[r2SCAN+rVV10] Sr2Au3As in Fmmm: lowest optical vibration at Γ = 27 cm⁻¹, highest vibration at Γ, without the longitudinal shift = 182 cm⁻¹
[r2SCAN+rVV10] La3GaO6 in Cmc21: lowest optical vibration at Γ = 65 cm⁻¹, highest vibration at Γ, with the longitudinal shift = 653 cm⁻¹